orthorhombic yttrium nickelate perovskite; r2SCAN; max. atomic moment 0.94 μ_B; μ_0M 0.22 T; magnitude of the spin polarisation P at the Fermi energy 100 %; energy by which FM order is favored over the best competing order 43 meV per magnetic atom; vs experiment: YNiO3 (monoclinic perovskite, P21/c): ordered moment = 1.4 μB (for Ni, Ni2+ site of charge-disproportionated structure)
cubic ordered Mg0.125Cd0.875Te [F-43m], (210) surface, terminated by a half layer of Te over MgCd3, from the bulk band edges; r2SCAN+rVV10; E_vac − E_VBM 6.07 eV
monoclinic K2Cd4MnO4(ClO4)(OH)8 [P2_1]; HSE06; calculated minimum direct band gap 1.86 eV; calculated E_g (with SOC) 1.83 eV
monoclinic La8CuZn2 [C2/m]; r2SCAN; imaginary part of the interband dielectric function at 3 eV 8.4; imaginary part of the interband dielectric function at 5 eV 4.7
monoclinic Y6AgZn3 [P2_1/m]; r2SCAN; electric field gradient (EFG) V_zz at silver nuclei 7.64 ×10²¹ V/m²; η of the EFG at Ag 0.45
TlCuThSe3 [Cmcm], Cu on Tl's site, in the growth that favours it most; r2SCAN+rVV10 with HSE06 band edges; defect formation energy E^f for a mid-gap Fermi level 0.76 eV
Sc2Rh5CuB2 [P4/mbm], Li substituting for Cu, 1 in 4; r2SCAN; a-axis lattice constant 9.227 Å; unit-cell edge length c 3.037 Å; mean dopant–neighbour distance over the 8 closest atoms 2.601 Å; ΔV_atom/V_atom -0.100 %
tetragonal Ti2PtAl [P4/mmm]; r2SCAN; elastic stiffness constant C11 189 GPa; elastic stiffness constant C12 160 GPa; elastic stiffness constant C13 121 GPa; elastic stiffness constant C33 256 GPa; elastic stiffness constant C44 101 GPa; elastic stiffness constant C66 90.2 GPa
cubic Hf3PSe3 [I4_132]; r2SCAN; distance to the convex hull 0.0 meV per atom; E_coh per atom 5.78 eV/atom; D_calc 8.97 g/cm³; SOC-corrected formation energy -1.484 eV/atom
monoclinic CaBi2NiO6 [P2_1/c]; r2SCAN+U shifted to the HSE06 gap; calculated absorption onset relative to the band gap 0.22 eV; direct-transition absorption onset at α = 10 × 10⁴ cm⁻¹ 2.42 eV; direct contribution to the absorption coefficient at 589 nm 0.083 per μm; η_max of an ideal 0.5 μm thick solar cell (direct transitions only) 17.0 %
hexagonal V4InC2Sb [P-6m2], W replacing vanadium (W_V) (site 2 of 2), substitution level 1/16; optB88-vdW; electronic DOS in a window of about ±0.4 eV centered on the Fermi energy 0.797 states/eV per atom
scheelite-type hafnium orthosilicate; PBEsol+U; average high-frequency dielectric constant 4.327; isotropically averaged refractive index n(λ → ∞) 2.080; birefringence (n_e − n_o) -0.015; vs experiment: HfSiO4 (phase not stated): electronic permittivity = 3.8
TlCdZrF7 [Cmcm]; HSE06; calculated band-gap energy 6.40 eV
monoclinic B2S2O9 [C2]; r2SCAN+D3(BJ); lowest ω_opt(Γ) (< 0 if imaginary) 98.87 cm^-1
tetragonal rubidium tetraperoxoniobate [I-42m]; r2SCAN; density-of-states mass of conduction electrons 2.7 m_0; N_C (300 K) 1.1e+20 cm⁻³; energy difference between the first and second conduction bands 0.65 eV; hole eff. mass 6.8 m_0; hole density-of-states effective mass 10 m_0; N_v at 300 K 7.9e+20 cm⁻³
gamma-germanium(IV) nitride [Fd-3m]; PBEsol; atomic volume 10.0 A^3/atom